Calculated properties

Formula  Symmetry  Method  Switching barrier upper bound [meV/atom]  Polar well depth upper bound [meV/atom]  Ideal switching field upper bound [MV/cm]  Non-polar reference's energy above the crystal [meV/atom]
Al$_4$P$_6$S$_{18}$  No. 5  r²SCAN+rVV10  76.7  54.0  99.3  54.0
Ca2In2O5  Ima2  r2SCAN  61.0  35.5  21.8  61.0